According to r2SCAN, the rhodium tin telluride Rh4Sn3Te (space group Pm, no. 6) has a minimum Rh–Te interatomic distance of 2.59 Å and a minimum Rh–Sn interatomic distance of 2.62 Å. According to r2SCAN+U, ZnNiHfO4 (space group Imma) has a G of 66.6 GPa, an E-modulus of 177 GPa, a Poisson's ratio ν of 0.33, a ρ_calc of 7.56 g/cm^3, a bulk modulus under hydrostatic loading of 166 GPa and an A^U of 0.56. According to r2SCAN+rVV10, GeTe2 (space group I-42d, no. 122) has an atomic volume of 34.0 A^3/atom. At the HSE06 level, ZrSn (space group Cmcm) shows a wavenumber of the lowest-lying optical phonon at the Brillouin zone centre (negative if imaginary) of 64.23 cm-1.